monoclinic Zr$_2$S$_3$Se (Cm) by vdW-DF-C09 (remark: doubtful) => volume of the conventional unit cell 220.5 Å³, number of atoms in the cell 12
cubic FeCo$_2$Ge (Fm$\bar{3}$m) by PET-OMat-S (machine-learned potential) => volume of the conventional unit cell 188.7 Å³, number of formula units Z 4
tetragonal Ca$_2$ScO$_3$Cl (P4/nmm) by MACE-MPA-0 (machine-learned potential) => volume of the conventional unit cell 220.6 Å³, number of atoms in the cell 14
hexagonal YTe (P6$_3$/mmc) by PET-MAD-S 1.6 (machine-learned potential) => volume of the conventional unit cell (4 atoms) 119.1 Å³
CrGeSbO6 (P42nm) by r²SCAN+U => volume of the conventional unit cell 185.0 Å³, number of atoms in the cell 18
triclinic Ti$_2$SiS$_5$ (P$\bar{1}$) by r²SCAN+rVV10 => volume of the conventional unit cell (Z = 2) 312.5 Å³
BaO (P63/mmc) by DFT-PBEsol => volume of the conventional unit cell 96.48 Å³, number of formula units Z 2
tetragonal LaCuGa$_2$Al$_4$ (P4/mmm) by DFT-r2SCAN => volume of the conventional unit cell (8 atoms) 147.9 Å³
Cd4Se3Te (P3m1) by Stillinger-Weber (force field) => volume of the conventional unit cell 233.3 Å³, number of formula units Z 1, volume per atom 29.16 Å³
orthorhombic HgSe (Pnma) by r²SCAN+rVV10 => volume of the conventional unit cell 218.9 Å³, number of atoms in the cell 8
wurtzite CdTe by optB88-vdW => volume of the conventional unit cell 147.3 Å³, number of atoms in the cell 4
TaTiRu6 (P4/mmm) by BEEF-vdW => volume of the conventional unit cell (Z = 1) 117.2 Å³, volume per atom 14.65 Å³
tetragonal Mg$_4$PdAg (P4/mmm) by N12 => volume of the conventional unit cell 109.6 Å³, number of formula units Z 1
hexagonal GdZnGe (P6$_3$/mmc) by DFT-r2SCAN => volume of the conventional unit cell (Z = 4) 247.0 Å³
VCoGe (P42/mmc) by PET-OMat-S (machine-learned potential) => volume of the conventional unit cell (Z = 2) 85.36 Å³
hexagonal SrAgAs (P6$_3$/mmc) by DFT-PBE => volume of the conventional unit cell 154.7 Å³, number of formula units Z 2